HfRaSe3 [Pnma], temperature: 300
functional: Boltzmann equation in the hybrid HSE06
HSE06-BTE average phonon linewidth normalized by frequency at 300 K: 8.41 %

ScAsS [Pnma], temperature: 300
functional: Boltzmann equation in the hybrid HSE06
HSE06-BTE average phonon linewidth normalized by frequency at 300 K: 1.22 %
coherence fraction κ_C/κ_L at 300 K (HSE06, BTE): 4.10 %

Ni2GeO4 [Fd-3m], temperature: 300
functional: Boltzmann equation in the hybrid HSE06
HSE06-BTE average phonon linewidth normalized by frequency at 300 K: 1.07 %
coherence fraction κ_C/κ_L at 300 K (HSE06, BTE): 1.66 %